Computed values

* NiAuF6 (space group R-3): r2SCAN+U phonon entropy at 50 K 16.0 J/(mol K), phonon entropy at 100 K 55.2 J/(mol K), phonon entropy at 200 K 133.6 J/(mol K), phonon entropy at 298 K 196.0 J/(mol K), phonon entropy at 600 K 322.4 J/(mol K), phonon entropy at 1000 K 421.6 J/(mol K)
* LaTa4Ge2 (space group Cmmm): DFT-r2SCAN energy above the convex hull 109 meV atom⁻¹, atomisation energy per atom 6.59 eV/atom, D(EF) 0.59 per eV per atom, unenhanced Sommerfeld coefficient γ 9.80 mJ/(mol K²), density 12.01 g/cc, SOC-corrected formation energy -0.373 eV/atom
* pauflerite (VO(SO4)): r2SCAN+U phonon entropy at 50 K 6.3 J/(mol K), phonon entropy at 100 K 25.9 J/(mol K), phonon entropy at 200 K 70.0 J/(mol K), phonon entropy at 298 K 109.9 J/(mol K), phonon entropy at 600 K 201.6 J/(mol K), phonon entropy at 1000 K 282.1 J/(mol K); vs lab value: VO(SO4) (phase not stated): standard entropy = 108.8 J/(mol K) (298 K)
* high-temperature LaBO3: PET-OMAD-S (machine-learned potential) lowest zone-center optical phonon frequency (negative if imaginary) 57.03 cm^-1, coefficient of linear expansion at 300 K averaged over the three principal axes 8.718 ppm/°C, Grüneisen constant γ at 300 K 0.953, heat capacity Cp at 300 K 88.25 J/(mol K), S(298.15 K) 111.05 J/(mol K)
* Y2OS (space group P4/nmm): DFT-r2SCAN energy above the convex hull 90 meV atom⁻¹, atomisation energy per atom 6.19 eV/atom, D(EF) 0.14 per eV per atom, unenhanced Sommerfeld coefficient γ 1.28 mJ/(mol K²), density 4.55 g/cc
* Bi2AuO5 (space group P4/ncc): DFT-r2SCAN energy above the convex hull 27 meV atom⁻¹, atomisation energy per atom 3.65 eV/atom, D(EF) 0.44 per eV per atom, unenhanced Sommerfeld coefficient γ 8.24 mJ/(mol K²), density 10.65 g/cc, SOC-corrected formation energy -0.763 eV/atom
* CoIrGeSi3 (space group Cm): PBEsol+DMFT Sommerfeld constant 4.884 mJ/(mol K²)
* Ca2MgPd3Al4 (space group P-4m2): DFT-r2SCAN energy above the convex hull 107 meV atom⁻¹, atomisation energy per atom 3.87 eV/atom, D(EF) 0.50 per eV per atom, unenhanced Sommerfeld coefficient γ 11.7 mJ/(mol K²), density 4.50 g/cc
* LaMn5P3 (space group Cmcm): DFT-r2SCAN energy above the convex hull 41 meV atom⁻¹, atomisation energy per atom 4.09 eV/atom, D(EF) 0.41 per eV per atom, unenhanced Sommerfeld coefficient γ 8.73 mJ/(mol K²), density 6.01 g/cc
* Ru2AlB2 (space group Cmmm): PBEsol+DMFT Sommerfeld constant 4.480 mJ/(mol K²)
* Sr4Cu3Al (space group Pmm2): DFT-r2SCAN energy above the convex hull 88 meV atom⁻¹, atomisation energy per atom 2.87 eV/atom, D(EF) 0.73 per eV per atom, unenhanced Sommerfeld coefficient γ 13.68 mJ/(mol K²), density 3.98 g/cc
* Y6CoSe5 (space group C2/m): DFT-r2SCAN energy above the convex hull 0.0 meV atom⁻¹, atomisation energy per atom 5.25 eV/atom, D(EF) 0.38 per eV per atom, unenhanced Sommerfeld coefficient γ 10.7 mJ/(mol K²), density 5.63 g/cc
* Co2Ni (space group C2/m): DFT-r2SCAN energy above the convex hull 34 meV atom⁻¹, atomisation energy per atom 4.69 eV/atom, D(EF) 0.84 per eV per atom, unenhanced Sommerfeld coefficient γ 5.94 mJ/(mol K²), density 9.22 g/cc
* Sc14HfIn (space group P4/mmm): DFT-r2SCAN energy above the convex hull 92 meV atom⁻¹, atomisation energy per atom 4.08 eV/atom, D(EF) 1.26 per eV per atom, unenhanced Sommerfeld coefficient γ 47.4 mJ/(mol K²), density 3.91 g/cc, SOC-corrected formation energy -0.005 eV/atom
* Rh6ZnGaSn4 (space group P6/mmm), lattice fixed to that of Co6ZnGaSn4: PBEsol+DMFT Sommerfeld constant 18.71 mJ/(mol K²)
* LaY12Co6 (space group Im-3): DFT-r2SCAN energy above the convex hull 77 meV atom⁻¹, atomisation energy per atom 4.30 eV/atom, D(EF) 0.89 per eV per atom, unenhanced Sommerfeld coefficient γ 39.9 mJ/(mol K²), density 5.32 g/cc